Computed values

According to rVV10, Pt2NbSSe5 (space group P3m1) has an energy of formation of -0.49 eV per atom.
According to r2SCAN, a dilute Cu solute in Zr4BN (space group P4_122) has a heat of solution of Cu of 1.66 eV, a heat of solution of Cu at saturation of 2.26 eV, a change of volume by one atom of Cu of 5.9 Å³ and an excess of the heat at saturation over that from the element of 0.60 eV.
At the r2SCAN with HSE06 band edges level, O-site Cl in xenotime YPO4 shows an emission width at 300 K (hole capture at charge -1) of 0.92 eV.
At the HSE06, of the electrons alone, at long wavelengths level, cubic BaTiO3 (space group Pm-3m) shows a birefringence of 0.000 and a refractive index of 2.330. When it is measured, the refractive index is 2.4 (cubic perovskite, single crystal). When BaTiO3 (P4mm) is measured, the size of the birefringence is 0.064 (single crystal, at 600 nm).
According to r2SCAN, SnZr2Sc (space group Cmcm) has a shear modulus of 44.8 GPa, a Young's modulus of 114 GPa, a Poisson ratio of 0.27, a density of 6.03 g/cm³, a hydrostatic bulk modulus of 81.6 GPa and a universal anisotropy index of 0.74.
At the r2SCAN+U level, HfMnY2O6 (space group P2_1/c) shows a mean electron mass of 3.90 electron masses.
At the r2SCAN+rVV10 level, HgOS (space group P21) shows a volume of 19.0 Å³ per atom.
According to r2SCAN, CoMgB4(041) surface (space group Pbam) (nonmagnetic calculation) has a surface energy of 2.14 J/m².
At the r2SCAN+U+rVV10 level, PdMnCl6 (space group P-31m) shows a nearest neighbours (Pd–Cl) of 2.34 Å and a nearest neighbours (Mn–Cl) of 2.52 Å.
According to r2SCAN+rVV10, C6H4Cl2N2NiS (space group Pmma) has a mean spins with what they induce (Ni) of 2 μB.
According to r2SCAN, V2O5 (space group P-1) has an electronic permittivity of 4.77, an ionic permittivity of 40.5, a refractive index of 2.18, a birefringence of 0.653, a reflectance below the gap of 0.138 and an electronic polarisability of 12.7 Å³ per formula unit. Measurements on V2O5 (Pmmn) find an electronic permittivity of 4 and a refractive index of 2.42.
According to r2SCAN+rVV10, C15H13AgN8O3 (space group P-1) has an electron density of states mass of 5.3 m_e, an effective density of conduction states at 300 K of 3.1e+20 per cm³, a distance to the next conduction band of 0.03 eV, a hole density of states mass of 17 m_e, an effective density of valence states at 300 K of 1.7e+21 per cm³ and a distance to the next valence band of 0.00 eV.